First-principles data

According to r2SCAN+rVV10, PbTiO3 (Amm2) has a unit-cell volume (10 atoms) of 124.0 Å³.
At the PET-OMat-S (machine-learned potential) level, TaSiC2 (P-4m2) shows a unit-cell volume (Z = 1) of 49.60 Å³.
According to r2SCAN+rVV10, Ca5(BO3)3F (Cm) has a unit-cell volume of 447.5 Å³, a number of atoms in the cell of 36 and a volume per atom of 12.43 Å³.
At the r²SCAN level, Li2MnN2 (P-3m1) shows a unit-cell volume (5 atoms) of 41.35 Å³.
At the r²SCAN level, KInW2O8 (P-3m1) shows a unit-cell volume (Z = 1) of 213.6 Å³ and a volume per atom of 17.80 Å³.
According to PBE, BaY2NiO5 (Immm) has a unit-cell volume of 249.3 Å³, a number of formula units Z of 2 and a volume per atom of 13.85 Å³.
At the LDA level, ZrPd2P2 (P-3m1) shows a unit-cell volume of 79.44 Å³ and a number of formula units Z of 1.
According to PBEsol, CsRb2TcO4 (I-4) has a unit-cell volume (Z = 2) of 351.6 Å³.